With r2SCAN+U, we obtain for MoCrSr2O6 (No. 14) a unit cell volume (20 atoms) of 241.2 Å³ and a volume per atom of 12.06 Å³.
Calculations on ordered Cd0.2Hg0.8Te (No. 119) with r2SCAN+rVV10 yield a volume of the conventional unit cell (20 atoms) of 699.2 Å³.
With DFT (r2SCAN), we obtain for Cs2NaC2O6 (No. 166) a volume of the unit cell (hexagonal axes) of 541.2 Å³ and a number of formula units Z of 3.
Calculations on Ti3NiLa2O10 (No. 119) with DFT (PBEsol) yield a unit-cell volume (Z = 2) of 369.9 Å³.